{"formula": "MnSe4Ti", "sg": "P-3m1, trigonal", "xc": "DFT-r2SCAN", "modulus of rigidity [GPa]": 16, "modulus of elasticity in tension [GPa]": 40}
{"formula": "Cu4PtSr", "sg": "P-6m2, hexagonal", "xc": "DFT-r2SCAN", "modulus of rigidity [GPa]": 43.0, "modulus of elasticity in tension [GPa]": 114, "Poisson's ratio (μ)": 0.33, "density [g/cm3]": 9.15, "bulk modulus (K) [GPa]": 108, "Ranganathan–Ostoja-Starzewski anisotropy index": 0.21}
{"formula": "PPdSm", "sg": "P6_3/mmc, hexagonal", "xc": "DFT-r2SCAN", "modulus of rigidity [GPa]": 51.9, "modulus of elasticity in tension [GPa]": 136, "Poisson's ratio (μ)": 0.31, "density [g/cm3]": 8.14, "bulk modulus (K) [GPa]": 117, "Ranganathan–Ostoja-Starzewski anisotropy index": 0.16}
{"formula": "Mg2RhSi2", "sg": "C2/m, monoclinic", "xc": "DFT-r2SCAN", "modulus of rigidity [GPa]": 47.4, "modulus of elasticity in tension [GPa]": 123, "Poisson's ratio (μ)": 0.30, "density [g/cm3]": 4.14, "bulk modulus (K) [GPa]": 102, "Ranganathan–Ostoja-Starzewski anisotropy index": 0.38}
{"formula": "Cu3GaMg2", "sg": "P6_3/mmc, hexagonal", "xc": "DFT-r2SCAN", "modulus of rigidity [GPa]": 60.1, "modulus of elasticity in tension [GPa]": 150, "Poisson's ratio (μ)": 0.25, "density [g/cm3]": 5.90, "bulk modulus (K) [GPa]": 100, "Ranganathan–Ostoja-Starzewski anisotropy index": 0.04}
{"formula": "CaLa2O6Ti", "sg": "R-3, rhombohedral", "xc": "DFT-r2SCAN", "modulus of rigidity [GPa]": 50.4, "modulus of elasticity in tension [GPa]": 134, "Poisson's ratio (μ)": 0.33, "density [g/cm3]": 5.64, "bulk modulus (K) [GPa]": 130, "Ranganathan–Ostoja-Starzewski anisotropy index": 2.3}
{"formula": "O2Si", "sg": "Pbca, orthorhombic", "xc": "DFT-r2SCAN", "modulus of rigidity [GPa]": 208, "modulus of elasticity in tension [GPa]": 504, "lab value": "O2Si (amorphous, fused quartz): shear modulus = 31 GPa (293 K), Young's modulus = 72.4 GPa"}
{"formula": "InNi2Sr", "sg": "P6_3/mmc, hexagonal", "xc": "DFT-r2SCAN", "modulus of rigidity [GPa]": 23.5, "modulus of elasticity in tension [GPa]": 62.7, "Poisson's ratio (μ)": 0.33, "density [g/cm3]": 6.10, "bulk modulus (K) [GPa]": 58.0, "Ranganathan–Ostoja-Starzewski anisotropy index": 1.8}
{"formula": "La8InBi5", "sg": "I-4", "xc": "DFT-r2SCAN", "modulus of rigidity [GPa]": 24, "modulus of elasticity in tension [GPa]": 62}
{"formula": "Cs2Mg3P4Sn", "sg": "Cm, monoclinic", "xc": "DFT-r2SCAN", "modulus of rigidity [GPa]": 23, "modulus of elasticity in tension [GPa]": 58}
{"formula": "Fe5Ni6Ga", "sg": "Immm", "xc": "DFT-r2SCAN", "modulus of rigidity [GPa]": 79.6, "modulus of elasticity in tension [GPa]": 209, "Poisson's ratio (μ)": 0.31, "density [g/cm3]": 8.56, "bulk modulus (K) [GPa]": 183, "Ranganathan–Ostoja-Starzewski anisotropy index": 1.0}
{"formula": "Ba2AgZn2", "sg": "C2/m", "xc": "DFT-r2SCAN", "modulus of rigidity [GPa]": 7.4, "modulus of elasticity in tension [GPa]": 20.4, "Poisson's ratio (μ)": 0.37, "density [g/cm3]": 5.39, "bulk modulus (K) [GPa]": 25.1, "Ranganathan–Ostoja-Starzewski anisotropy index": 0.72}
{"formula": "Sc4O", "sg": "Pm-3m", "xc": "DFT-r2SCAN", "modulus of rigidity [GPa]": 50.5, "modulus of elasticity in tension [GPa]": 126, "Poisson's ratio (μ)": 0.25, "density [g/cm3]": 3.41, "bulk modulus (K) [GPa]": 83.7, "Ranganathan–Ostoja-Starzewski anisotropy index": 1.2}
{"formula": "La3Al4Sn2", "sg": "P-62m", "xc": "DFT-r2SCAN", "modulus of rigidity [GPa]": 35.6, "modulus of elasticity in tension [GPa]": 89.8, "Poisson's ratio (μ)": 0.26, "density [g/cm3]": 5.53, "bulk modulus (K) [GPa]": 63.1, "Ranganathan–Ostoja-Starzewski anisotropy index": 0.77}
{"formula": "Sr7Ca5", "sg": "Cmmm", "xc": "DFT-r2SCAN", "modulus of rigidity [GPa]": 7.4, "modulus of elasticity in tension [GPa]": 18.9, "Poisson's ratio (μ)": 0.28, "density [g/cm3]": 2.24, "bulk modulus (K) [GPa]": 14.0, "Ranganathan–Ostoja-Starzewski anisotropy index": 6.9}
{"formula": "CaMg2P2", "sg": "P-3m1, trigonal", "xc": "DFT-r2SCAN", "modulus of rigidity [GPa]": 46, "modulus of elasticity in tension [GPa]": 110}
{"formula": "Co4AgSb12", "sg": "Im-3", "xc": "DFT (LDA)", "modulus of rigidity [GPa]": 55, "modulus of elasticity in tension [GPa]": 140}
{"formula": "PtBi2", "sg": "P31m", "xc": "r2SCAN+rVV10", "modulus of rigidity [GPa]": 21, "modulus of elasticity in tension [GPa]": 56}
{"formula": "Ge3LaRu", "sg": "I4mm, tetragonal", "xc": "DFT-r2SCAN", "modulus of rigidity [GPa]": 52.5, "modulus of elasticity in tension [GPa]": 135, "Poisson's ratio (μ)": 0.29, "density [g/cm3]": 7.63, "bulk modulus (K) [GPa]": 105, "Ranganathan–Ostoja-Starzewski anisotropy index": 0.06}
{"formula": "Pd9SnTi2", "sg": "P4/mmm, tetragonal", "xc": "DFT-r2SCAN", "modulus of rigidity [GPa]": 82.1, "modulus of elasticity in tension [GPa]": 215, "Poisson's ratio (μ)": 0.31, "density [g/cm3]": 10.7, "bulk modulus (K) [GPa]": 186, "Ranganathan–Ostoja-Starzewski anisotropy index": 0.30}
{"formula": "AsCuMg", "sg": "Pnma, orthorhombic", "xc": "DFT-r2SCAN", "modulus of rigidity [GPa]": 40.7, "modulus of elasticity in tension [GPa]": 106, "Poisson's ratio (μ)": 0.30, "density [g/cm3]": 5.53, "bulk modulus (K) [GPa]": 86.8, "Ranganathan–Ostoja-Starzewski anisotropy index": 0.55}
{"formula": "AlGaTe4Zn", "sg": "I-4, tetragonal", "xc": "r2SCAN+rVV10", "modulus of rigidity [GPa]": 23, "modulus of elasticity in tension [GPa]": 57}
{"formula": "CuFe8", "sg": "I4/mmm, tetragonal", "xc": "DFT-r2SCAN", "modulus of rigidity [GPa]": 50.9, "modulus of elasticity in tension [GPa]": 139, "Poisson's ratio (μ)": 0.37, "density [g/cm3]": 8.00, "bulk modulus (K) [GPa]": 171, "Ranganathan–Ostoja-Starzewski anisotropy index": 5.8}
{"formula": "pyrite N2Pt", "xc": "DFT-r2SCAN", "modulus of rigidity [GPa]": 205, "modulus of elasticity in tension [GPa]": 506}
{"formula": "BiNa3Se3", "sg": "Pnma, orthorhombic", "xc": "r2SCAN+rVV10", "modulus of rigidity [GPa]": 10, "modulus of elasticity in tension [GPa]": 26}
{"formula": "HfNb6Ta5", "sg": "Immm, orthorhombic", "xc": "DFT-r2SCAN", "modulus of rigidity [GPa]": 43.5, "modulus of elasticity in tension [GPa]": 120, "Poisson's ratio (μ)": 0.39, "density [g/cm3]": 12.4, "bulk modulus (K) [GPa]": 176, "Ranganathan–Ostoja-Starzewski anisotropy index": 0.09}
{"formula": "Ga3N11Si6", "sg": "P-62m, hexagonal", "xc": "DFT-r2SCAN", "modulus of rigidity [GPa]": 96, "modulus of elasticity in tension [GPa]": 235}
{"formula": "Mg3Ag2", "sg": "I4/mmm", "xc": "DFT-r2SCAN", "modulus of rigidity [GPa]": 30.8, "modulus of elasticity in tension [GPa]": 79.1, "Poisson's ratio (μ)": 0.28, "density [g/cm3]": 5.09, "bulk modulus (K) [GPa]": 60.4, "Ranganathan–Ostoja-Starzewski anisotropy index": 3.2}
{"formula": "GaO4Sb", "sg": "Cmmm, orthorhombic", "xc": "DFT-r2SCAN", "modulus of rigidity [GPa]": 110, "modulus of elasticity in tension [GPa]": 281}
{"formula": "KBe4P3", "sg": "P4/mmm", "xc": "DFT-r2SCAN", "modulus of rigidity [GPa]": 40, "modulus of elasticity in tension [GPa]": 97}
{"formula": "AgPdPtSc", "sg": "Pmmm, orthorhombic", "xc": "DFT-r2SCAN", "modulus of rigidity [GPa]": 65.4, "modulus of elasticity in tension [GPa]": 172, "Poisson's ratio (μ)": 0.32, "density [g/cm3]": 11.6, "bulk modulus (K) [GPa]": 157, "Ranganathan–Ostoja-Starzewski anisotropy index": 0.38}
{"formula": "As2Se3", "sg": "C2/m", "xc": "r2SCAN+rVV10", "modulus of rigidity [GPa]": 20.4, "modulus of elasticity in tension [GPa]": 49.2, "Poisson's ratio (μ)": 0.21, "density [g/cm3]": 5.31, "bulk modulus (K) [GPa]": 24.1, "Ranganathan–Ostoja-Starzewski anisotropy index": 2.1, "lab value": "As2Se3 (amorphous): shear modulus = 8 GPa, Young's modulus = 17.39 GPa, density = 4.62 g/cm³ (290 K), bulk modulus = 14 GPa (adiabatic); As2Se3 (amorphous, glass): Poisson's ratio = 0.288"}